Compound, Space group, Functional, Result
Au6AgCa3Ge4, Imm2, r2SCAN meta-GGA, number of electrons in occupied 4p states per Ge atom 3.3; mean energy of the filled germanium 4p states measured from the Fermi level -3.40 eV
SnGa2Ba3Ge, Imm2, r2SCAN meta-GGA, number of electrons in occupied 4p states per Ge atom 3.6; mean energy of the filled germanium 4p states measured from the Fermi level -1.72 eV
Rb2CdP2S6, P21/c, r2SCAN+rVV10, number of electrons in occupied 4p states per Rb atom 6.0; centre of gravity of the occupied Rb 4p states with respect to the top of the valence band -9.96 eV; number of electrons in occupied 4d states per Cd atom 10; centre of gravity of the occupied Cd 4d states with respect to the top of the valence band -7.59 eV; number of electrons in occupied 3p states per P atom 2.9; number of electrons in occupied 3p states per S atom 4.8
Ga2MnZr8, Immm, r2SCAN meta-GGA, number of electrons in occupied 4p states per Ga atom 2.5; mean energy of the filled gallium 4p states measured from the Fermi level -2.28 eV
Zn5Sc3, I4/mmm, r2SCAN meta-GGA, number of electrons in occupied 3d states per Sc atom 2.3; mean energy of the filled scandium 3d states measured from the Fermi level -1.69 eV; number of electrons in occupied 3d states per Zn atom 9.9; mean energy of the filled zinc 3d states measured from the Fermi level -7.45 eV
InPtBa2, Amm2, r2SCAN meta-GGA, number of electrons in occupied 5p states per Ba atom 6.0; mean energy of the filled barium 5p states measured from the Fermi level -14.15 eV; number of electrons in occupied 5d states per Pt atom 9.4; mean energy of the filled platinum 5d states measured from the Fermi level -2.69 eV; number of electrons in occupied 5s states per In atom 1.6; mean energy of the filled indium 5s states measured from the Fermi level -5.37 eV
Ra2NCl, R-3m, r2SCAN+rVV10, number of electrons in occupied 2p states per N atom 4.8; centre of gravity of the occupied N 2p states with respect to the top of the valence band -0.59 eV; number of electrons in occupied 3p states per Cl atom 5.8; centre of gravity of the occupied Cl 3p states with respect to the top of the valence band -4.81 eV
AgZn, Cm, r2SCAN meta-GGA, number of electrons in occupied 4d states per Ag atom 9.9; mean energy of the filled silver 4d states measured from the Fermi level -5.28 eV; number of electrons in occupied 3d states per Zn atom 10; mean energy of the filled zinc 3d states measured from the Fermi level -7.80 eV